Calculated properties

r²SCAN+U, with Eu²⁺ and U = 5 eV predicts that NaEuCl3 (space group R3c) has a position of the lowest empty 4f level by r2SCAN+U of 12.4 eV and a position of the highest filled 4f level by r2SCAN+U of 2.1 eV.